Crystal & Space group & Method & Result \\
\hline
CaBa$_{2}$B$_{2}$Se$_{6}$ & No. 12 & PET-OMAD-S (machine-learned potential) & shear modulus (VRH average) 14.49 GPa; polycrystalline Young's modulus (Hill) 38.12 GPa; maximum zone-centre phonon frequency ω$_{max}$ of the modelled cell 739.8 cm-1; Poisson's ratio ν$_{H}$ in the Hill approximation 0.315; longitudinal wave velocity of the polycrystalline aggregate 3.415 km/s; S-wave velocity of the polycrystalline material 1.773 km/s \\
InYSi$_{2}$O$_{7}$ & No. 5 & SevenNet-0+D3(BJ) (machine-learned potential) & shear modulus (VRH average) 55.44 GPa; polycrystalline Young's modulus (Hill) 146.9 GPa; maximum zone-centre phonon frequency ω$_{max}$ of the modelled cell 1058 cm-1; Poisson's ratio ν$_{H}$ in the Hill approximation 0.325; longitudinal wave velocity of the polycrystalline aggregate 6.938 km/s; S-wave velocity of the polycrystalline material 3.533 km/s \\
dreyerite (VBiO$_{4}$) & - & r²SCAN & shear modulus (VRH average) 37.67 GPa; polycrystalline Young's modulus (Hill) 102.7 GPa; elastic constant C$_{11}$ 208.8 GPa; elastic constant C$_{12}$ 46.97 GPa; elastic constant C$_{13}$ 90.94 GPa; elastic constant C$_{33}$ 286.8 GPa \\
Hg$_{3}$CdGe$_{2}$Te$_{8}$ & No. 5 & PET-MAD-S 1.6 (machine-learned potential) & shear modulus (VRH average) 11.32 GPa; polycrystalline Young's modulus (Hill) 29.42 GPa; maximum zone-centre phonon frequency ω$_{max}$ of the modelled cell 230.0 cm-1; enthalpy of mixing ΔH$_{mix}$ from the I$\bar{4}$2m end members Hg$_{2}$GeTe$_{4}$ and Cd$_{2}$GeTe$_{4}$ 0.037 meV/atom; Poisson's ratio ν$_{H}$ in the Hill approximation 0.300; longitudinal wave velocity of the polycrystalline aggregate 2.505 km/s \\
La$_{8}$P$_{4}$SeS$_{2}$ & No. 12 & PET-OMat-S (machine-learned potential) & shear modulus (VRH average) 33.82 GPa; polycrystalline Young's modulus (Hill) 86.20 GPa; maximum zone-centre phonon frequency ω$_{max}$ of the modelled cell 267.2 cm-1; enthalpy of mixing ΔH$_{mix}$ from the C2/m end members La$_{8}$P$_{4}$S$_{3}$ and La$_{8}$P$_{4}$Se$_{3}$ -0.812 meV/atom; Poisson's ratio ν$_{H}$ in the Hill approximation 0.274; longitudinal wave velocity of the polycrystalline aggregate 4.516 km/s \\
RhFe$_{3}$Hf$_{4}$ & No. 123 & MACE-MPA-0 (machine-learned potential) & shear modulus (VRH average) 67.64 GPa; polycrystalline Young's modulus (Hill) 175.8 GPa; elastic constant C$_{11}$ 242.5 GPa; elastic constant C$_{12}$ 90.10 GPa; elastic constant C$_{13}$ 105.1 GPa; elastic constant C$_{33}$ 232.1 GPa \\
Sc$_{2}$SbO$_{2}$ & No. 139 & MACE-MPA-0 (machine-learned potential) & shear modulus (VRH average) 24.89 GPa; polycrystalline Young's modulus (Hill) 68.00 GPa; elastic constant C$_{11}$ 150.1 GPa; elastic constant C$_{12}$ 85.85 GPa; elastic constant C$_{13}$ 37.50 GPa; elastic constant C$_{33}$ 145.6 GPa \\
YSbO4 & I41/amd & MACE-MPA-0 (machine-learned potential) & shear modulus (VRH average) 46.63 GPa; polycrystalline Young's modulus (Hill) 123.5 GPa; elastic constant C$_{11}$ 189.7 GPa; elastic constant C$_{12}$ 55.32 GPa; elastic constant C$_{13}$ 82.26 GPa; elastic constant C$_{33}$ 253.0 GPa \\
Sn$_{5}$S$_{8}$Se$_{2}$ & No. 12 & rVV10 & shear modulus (VRH average) 19.72 GPa; polycrystalline Young's modulus (Hill) 49.96 GPa; Poisson's ratio ν$_{H}$ in the Hill approximation 0.267 \\
W3MoC4 & P-6m2 & PET-OMat-S (machine-learned potential) & shear modulus (VRH average) 255.3 GPa; polycrystalline Young's modulus (Hill) 622.3 GPa; elastic constant C$_{11}$ 674.0 GPa; elastic constant C$_{12}$ 198.4 GPa; elastic constant C$_{13}$ 172.4 GPa; elastic constant C$_{33}$ 904.9 GPa \\
Li$_{2}$NaCs$_{2}$Br$_{5}$ & No. 2 & PET-OMat-S (machine-learned potential) & shear modulus (VRH average) 3.89 GPa; polycrystalline Young's modulus (Hill) 10.04 GPa; maximum zone-centre phonon frequency ω$_{max}$ of the modelled cell 350.8 cm-1; energy relative to the C2/m ordering 27.33 meV/atom; Poisson's ratio ν$_{H}$ in the Hill approximation 0.290; longitudinal wave velocity of the polycrystalline aggregate 2.036 km/s \\
Pd$_{2}$TiZrSi$_{2}$ & No. 160 & PBEsol & shear modulus (VRH average) 61.31 GPa; polycrystalline Young's modulus (Hill) 162.6 GPa; elastic constant C$_{11}$ 250.5 GPa; elastic constant C$_{12}$ 112.7 GPa; elastic constant C$_{13}$ 103.2 GPa \\